Calculated properties

crystal  symmetry  system  experiment  method  remark  result
LiAc2FeO6  Fm-3m  -  -  r2SCAN+U  -  magnetic moment 0.0 μB per atom
half-Heusler TiPdGe  -  -  -  PBEsol  -  density 7.399 g/cm³; mean distance to the nearest neighbour 2.548 Å; lattice constant a 5.884 Å; mean distance from the Pd site to its 8 nearest neighbours 2.548 Å
monoclinic AgFe<sub>3</sub>CrSe<sub>5</sub>  Cm  -  -  r²SCAN  -  formation energy -0.4 eV per atom
orthorhombic CsF<sub>3</sub> (cesium trifluoride)  Cmcm  -  -  r²SCAN  -  density 4.05 g/cm³; energy above competing phases 12 meV/atom; cohesive energy 2.40 eV/atom
Bi2Sb2Te3  R-3m  -  -  rev-vdW-DF2  -  density 7.41 g/cm³; states at Fermi level 0.02 per eV per atom
CsCl-type MgPd  -  -  -  EAM (force field)  -  elastic constant C11 93.07 GPa; elastic constant C12 102.1 GPa; elastic constant C44 72.29 GPa
orthorhombic BaZn<sub>2</sub>BiSb  Pnma  -  -  HSE06  -  calculated band gap 0.2 eV
cubic Laves phase ZrNi<sub>2</sub>  -  -  -  PBE  -  shear modulus 73.9 GPa; Young's modulus 193 GPa
rhombohedral ordered Sc<sub>0.5</sub>Al<sub>0.5</sub>N  R-3m  +1.6% biaxial strain in the (0001) plane  -  WC  -  hole mass (harmonic mean over directions) 0.483 m_e
orthorhombic K<sub>2</sub>CuNbSe<sub>4</sub>  Fddd  -  -  r²SCAN  -  formation energy -1.1 eV per atom
hcp cadmium metal  -  -  -  PBE  without LO-TO splitting  highest zone-center phonon 97 cm⁻¹
Ca5Bi3Cl  P63/mcm  -  -  r²SCAN  -  volume 29 Å³ per atom
hexagonal Li<sub>6</sub>ZnS<sub>4</sub>  P6<sub>3</sub>mc  -  -  PBE+U  -  hole mass (harmonic mean over directions) 0.728 m_e
cubic ordered MoGe<sub>0.5</sub>Si<sub>0.5</sub>  Fm-3m  on the lattice of Ru2GeSi  -  LDA  -  density of states within about 0.2 eV of the Fermi level 1.004 states/eV per atom; mean Fermi velocity 4.874 10⁵ m/s; largest spin moment on one atom 0.000 μB
U2CoOs  C2  -  -  r²SCAN  -  volume 17 Å³ per atom
Cs2Mn7Sb4Te2  Cmm2  -  -  r2SCAN+rVV10  the magnetic order is undecided  largest atomic moment 4.27 μB; magnetisation 0.13 T; lead of parallel spins over the best other order -289.1 meV per magnetic atom
tetragonal Rb<sub>2</sub>BeHfO<sub>4</sub>  I-4  -  -  HSE06  -  calculated least direct gap 5.23 eV
cubic KLiS  P2<sub>1</sub>3  -  -  r²SCAN  -  formation energy -1.4 eV per atom
hexagonal Zr<sub>2</sub>Al  P-6m2  -  Zr2Al (phase not stated): band gap 0 eV (metallic, no gap)  r²SCAN  -  calculated band gap 0.0 eV
triclinic MgFe<sub>2</sub>SiO<sub>6</sub>  P-1  -  -  PBE  -  density 3.98 g/cm³; energy above competing phases 51 meV/atom; cohesive energy 5.45 eV/atom
orthorhombic Cs<sub>2</sub>KAuO  Cmcm  -  -  r2SCAN+rVV10  -  density 5.17 g/cm³; energy above competing phases 39 meV/atom; cohesive energy 2.66 eV/atom
rhombohedral Tc<sub>4</sub>Fe<sub>2</sub>GeSb  R-3m  -  -  r²SCAN  -  magnetic moment 0.0 μB per atom
tetragonal La<sub>2</sub>Sb  I4/mmm  -  density 6.87 g/cm³ (298 K, X-ray density)  r²SCAN  -  density 6.70 g/cm³; energy above competing phases -33 meV/atom; cohesive energy 4.55 eV/atom; states at Fermi level 0.89 per eV per atom
cristobalite-like germanium diselenide  I-42d  -  -  LDA  doubtful: it relaxed to a cell whose proportions differ from the given one's by over 8%  volume 25 Å³ per atom
cubic Mg<sub>2</sub>Si (magnesium silicide)  Fm-3m  -0.8% uniaxial strain along [111]  unstrained Mg2Si (fluorite, Fm-3m): density 1.95 g/cm³ (calculated from lattice constant); unstrained Mg2Si (cubic, Fm-3m): a = 6.403 Å  PBEsol  -  lattice constant a 6.313 Å; density 2.025 g/cm³; mean distance to the nearest neighbour 2.720 Å; shortest distance from Mg to its first shell of neighbours 2.720 Å; longest distance from Mg to its first shell of neighbours 2.738 Å; mean transverse strain 0.164 %
monoclinic U<sub>2</sub>TiO<sub>6</sub>  P2/c  -  -  r²SCAN  -  formation energy -3.5 eV per atom
Σ5(210) grain boundary in copper with segregated boron  -  -  -  Ours   (PBE)  -  work of separation 2.67 J/m²; segregation energy -1.20 eV per solute; segregation energy of the least bound solute -1.20 eV; boundary expansion 0.390 Å
orthorhombic LiAlC  Pnma  compare: mixture  -  PBEsol against the same mixture  -  energy in PBEsol above the mixture of its competing phases -27 meV per atom
hexagonal BaCeCl<sub>3</sub>F<sub>3</sub>  P-6  -  -  r²SCAN  -  calculated least direct gap 1.18 eV
trigonal ScAlGaN<sub>3</sub>  P3m1  -  -  LDA  -  electron effective mass 0.46 electron masses
monoclinic GaAlS<sub>3</sub>  Cc  -  -  r2SCAN+D4  -  volume 21 Å³ per atom
cubic Cu<sub>3</sub>TaTe<sub>4</sub> (copper tantalum telluride)  P-43m  gap: HSE06, wavelength: 1550, thickness: 500  -  r2SCAN+rVV10 with independent particles and HSE06's gap, at long wavelengths  -  long-wave refractive index by independent particles 3.05; long-wave birefringence by independent particles 0.000